DFT results

compound & symmetry & functional & result \\
\hline
hexagonal AuCl & P63/mmc & DFT (PBE) & unit cell volume (4 atoms) 123.1 Å³ \\
C14H10CuN2O11Sr & P-1 & r2SCAN+rVV10 & unit cell volume (Z = 2) 741.8 Å³; volume per atom 9.510 Å³ \\
L10 NiFe & P4/mmm & MACE-MPA-0 (machine-learned potential) & conventional cell volume 22.77 Å³; number of atoms in the cell 2; volume per atom 11.38 Å³ \\
rhombohedral Zr2Co3Ge & R-3m & r2SCAN meta-GGA & unit cell volume (hexagonal axes, Z = 3) 252.4 Å³ \\
tetragonal HfVBi & I4/mmm & r2SCAN meta-GGA & unit cell volume 258.4 Å³; number of atoms in the cell 12; volume per atom 21.53 Å³ \\
rhombohedral InAuSb2 & R3m & PBE+D3(BJ) & cell volume V (hexagonal axes) 386.3 Å³; number of atoms in the cell 12 \\
monoclinic Ga8O5(BO4)(BO3)3 & Cm & r2SCAN meta-GGA & cell volume (60 atoms) 680.4 Å³; volume per atom 11.34 Å³ \\
purple plague (AuAl2) & Fm-3m & DFT (PBEsol) & volume of the unit cell (12 atoms) 216.0 Å³ \\